When triclinic copper vanadium oxide Cu7V6O19 (P-1) is calculated with r2SCAN+U, the bulk modulus is 134 GPa. When trigonal NiGeTeO6 (P-31c) is calculated with r2SCAN+U, the electron mass (in the ab plane) is 0.32 m_e and the electron mass (along c) is 0.42 m_e. We ran PBEsol+DMFT on rhombohedral cadmium iron oxide CdFe3O4 (R-3m) and found that its largest lasting moment of a d shell in the paramagnet is 3.861 μB and its largest instantaneous moment of a d shell is 3.879 μB. When WCu5 (R32) is calculated with SevenNet-0 (machine-learned potential), the lowest optical phonon at the zone centre (negative if imaginary) is 53.09 cm⁻¹.